Computed values

At the r²SCAN+rVV10 level, C28H14F10N4 (space group #2) shows a F 2p orbital occupancy per atom of 5.2 and an occupied F 2p band center relative to the valence band maximum of -6.77 eV.
At the DFT-r2SCAN level, Ho5 P12 Ru19 (space group #189) shows a mean Bader effective charge Q_B of Ho of 1.69 e, a mean Bader effective charge Q_B of Ru of -0.18 e and a mean Bader effective charge Q_B of P of -0.41 e.
According to HSEsol, Al1 As1 has a C33 of 119 GPa, a C44 of 57.2 GPa and a C66 of 57.2 GPa. Experiment gives it a C44 of 59 GPa.
At the DFT-r2SCAN level, Cu1 La2 S4 (space group #14) shows a C44 of 32.8 GPa, a C55 of 25.2 GPa, a C66 of 38.0 GPa, a C15 of 1.7 GPa, a C25 of 5.3 GPa and a C35 of 14.6 GPa.